{"formula": "SbCNS3F6", "sg": "P-1", "xc": "r²SCAN+rVV10", "calculated E_gap [eV]": 0.39}
{"formula": "V6NiPt", "sg": "Pm-3", "xc": "DFT-r2SCAN", "vanadium electric field gradient (Vzz) [×10²¹ V/m²]": 1.95, "(Vxx − Vyy)/Vzz at the V site": 0.82, "absolute value of eQV_zz/h at the vanadium nucleus [MHz]": 2.45, "highest NQR transition frequency for V [MHz]": 0.488, "nickel electric field gradient (Vzz) [×10²¹ V/m²]": 0.27, "(Vxx − Vyy)/Vzz at the Ni site": 0.71}
{"formula": "BaZrO3", "sg": "I4/mcm", "xc": "DFT-r2SCAN", "Raman shift of the strongest line [1/cm]": 101, "area % of the strongest Raman peak": 30, "absolute Raman efficiency of the dominant peak [×10⁻⁹ per cm per sr]": 1.4, "total Raman scattering efficiency [×10⁻⁹ per cm per sr]": 4.7, "mean ε∞": 4.48, "experimental value": "BaZrO3 (Pm-3m): electronic permittivity 4"}
{"formula": "monoclinic HfO2", "case": "complex formed by C at the O position and a H interstitial", "xc": "DFT-r2SCAN", "remark": "C_O–H_i(+5) may not be converged", "metastable transition level (+5/+6) above Ev [eV]": -0.14, "metastable transition level (+4/+5) above Ev [eV]": 1.59}
{"formula": "LaMgFeSnO6", "sg": "Pc", "xc": "r²SCAN+U", "dE_g/dP [meV/GPa]": 5.5, "calculated derivative of the band gap with respect to ln V [eV]": -0.95, "calculated direct band gap deformation potential ∂Eg,dir/∂ln V [eV]": -1.20, "volume scaling exponent of the magnetic moment": 0.02, "modulus of hydrostatic compression [GPa]": 172}
{"formula": "MgGa12", "sg": "Im-3", "xc": "PET-OMat-S (machine-learned potential)", "heat of formation [eV per atom]": 0.00}
{"formula": "Ca3V2Si3O12", "sg": "P-1", "xc": "DFT-HSE06", "calculated E_gap [eV]": 3.01}
{"formula": "Ga2S2Te", "sg": "I41md", "case": "W at the Ga position, 1 in 16", "xc": "DD-RSH-CAM", "calculated widest gap in the density of states around EF [eV]": 1.633, "calculated energy of the lowest unoccupied state relative to the highest occupied state [eV]": 1.633}
{"formula": "K2Mn3V2O8(CO3)", "sg": "P63/m", "case": "at 600 K", "xc": "r²SCAN+U", "a-axis lattice thermal conductivity of a single 100 nm grain [W/m-K]": 1.3, "single-grain lattice thermal conductivity κl (b axis, 100 nm grain) [W/m-K]": 1.3, "grain-interior phonon thermal conductivity parallel to c at 100 nm grain size [W/m-K]": 1.4}
{"formula": "DyCo2Si2", "sg": "I4/mmm", "xc": "DFT-r2SCAN", "maximum ρλ over the transport axes [×10⁻¹⁶ Ω m²]": 18.5}
{"formula": "Sc4AlC2Pb", "sg": "P-6m2", "xc": "DFT-HSE06", "elastic constant C33 [GPa]": 211.6, "elastic constant C44 [GPa]": 57.50, "νH": 0.216, "longitudinal wave speed cL in a polycrystal [km/s]": 6.087, "transverse sound velocity vt of the polycrystalline aggregate [km/s]": 3.663, "θD from elastic constants [K]": 458.7}
{"formula": "PbB2GeO6", "sg": "R-3", "xc": "TM", "calculated min. direct gap [eV]": 4.449}
{"formula": "Zn0.0625Cd0.9375S/InP on InP(110)", "xc": "HSE06+SOC", "remark": "this method failed a lab check: barrier for electrons", "conduction band offset (second layer relative to the first layer) [eV]": 0.204}
{"formula": "V11Ir", "sg": "Immm", "case": "(001) surface, 6.2 Å film", "xc": "DFT-r2SCAN", "E_surf [J m⁻²]": 3.03}
{"formula": "fergusonite-type SmTaO4", "xc": "r²SCAN shifted to the HSE06 gap", "long-wavelength refractive index": 2.04, "high-frequency relative permittivity": 4.15, "refractive index at 589 nm": 2.07, "birefringence Δn at long wavelengths": 0.081, "birefringence at 589 nm": 0.088, "Abbe's number": 43}
{"formula": "Y11Au4Al9", "sg": "Cmmm", "xc": "DFT-r2SCAN", "Bader volume averaged over Y sites [Å³]": 16.9, "Bader volume averaged over Au sites [Å³]": 29.8, "Bader volume averaged over Al sites [Å³]": 27.7}
{"formula": "PdCrSbO6", "sg": "P42nm", "xc": "r²SCAN+U", "largest local moment [μB]": 2.38, "magnetisation μ0M [T]": 0.00, "E(lowest non-FM order) − E(FM) [meV per magnetic atom]": -5}
{"formula": "Mn3Fe2O8", "sg": "C2/m", "xc": "r²SCAN+U", "iron electric field gradient (Vzz) [×10²¹ V/m²]": 15.7, "(Vxx − Vyy)/Vzz at the Fe site": 0.07}
{"formula": "Cs3RbMg4P4", "sg": "I4mm", "xc": "TASK", "remark": "doubtful", "mh* (harmonic average over directions) [m_0]": 0.959}
{"formula": "HgIn2Bi", "sg": "Fm-3m", "xc": "r²SCAN+rVV10", "C_abs/V of a small sphere in water (400–700 nm) [μm²/μm³]": 6.2, "C_abs/V of a small sphere in water (700–1350 nm) [μm²/μm³]": 5.1}
{"formula": "Ge6B7As6N7", "sg": "P-6", "case": "(0001) surface plane", "xc": "DFT-r2SCAN", "E_surf [J m⁻²]": 0.03}
{"formula": "Ag2SiTe2Se", "sg": "Cmc21", "xc": "r²SCAN+rVV10 shifted to the HSE06 gap", "calculated E_onset − Eg [eV]": 0.37, "direct optical absorption onset E_onset at 10 μm⁻¹ [eV]": 1.83, "linear absorption coefficient (direct transitions, 589 nm) [per μm]": 21, "η_max of an ideal 0.5 μm thick solar cell (direct transitions only) [%]": 21.9}
{"formula": "BaAg2MgV2O8", "sg": "P-3", "xc": "DFT-r2SCAN", "energy above the hull (EAH) [meV atom⁻¹]": 0.0, "cohesive energy [eV per atom]": 5.32, "calculated density [g cm⁻³]": 5.32}
{"formula": "CaIrO3-type MgSiO3", "xc": "DFT-PBEsol", "orientation-averaged phonon thermal conductivity at 300 K [W/m-K]": 16.43, "average lattice thermal conductivity of the isotopically pure crystal at 300 K [W/m-K]": 16.72, "experimental value": "MgSiO3 (enstatite, Pbca): thermal conductivity 4.34 W/(m K) (293 K)"}